First-principles data

According to AFQMC on cohesion (with the RPA's size correction), Mg2GaSbO6 [R3, no. 146] has an E_coh (AFQMC) of 4.844 eV/atom and a ratio of the correlation contribution to the total cohesive energy of 40 %. According to AFQMC on cohesion (with the RPA's size correction), LiBe2AlO4 [P3m1, no. 156] has an E_coh (AFQMC) of 5.92 eV/atom and a ratio of the correlation contribution to the total cohesive energy of 27 %. At the AFQMC on cohesion (with the RPA's size correction) level, KLiO2 [P2_1/m, no. 11] shows an E_coh (AFQMC) of 3.42 eV/atom and a ratio of the correlation contribution to the total cohesive energy of 50 %. At the AFQMC on cohesion (with the RPA's size correction) level, chalcopyrite AgAlTe2 shows an E_coh (AFQMC) of 3.26 eV/atom and a ratio of the correlation contribution to the total cohesive energy of 45.1 %. According to AFQMC on cohesion (with the RPA's size correction), Mg3ZnO4 [I4/mmm] has an E_coh (AFQMC) of 4.81 eV/atom and a ratio of the correlation contribution to the total cohesive energy of 33 %. At the AFQMC on cohesion (with the RPA's size correction) level, LiScRhSb [F-43m] shows an E_coh (AFQMC) of 4.51 eV/atom and a ratio of the correlation contribution to the total cohesive energy of 70 %. At the AFQMC on cohesion (with the RPA's size correction) level, CaPbTe2 [P4/mmm, no. 123] shows an E_coh (AFQMC) of 3.617 eV/atom and a ratio of the correlation contribution to the total cohesive energy of 43 %.